| crystal | symmetry | functional | magnitude of e²qQ/h at the Ga site [MHz] | frequency of the uppermost Ga NQR line [MHz] |
|---|---|---|---|---|
| K2GaI3 | Immm | r2SCAN+rVV10 | 1.98 | 1.09 |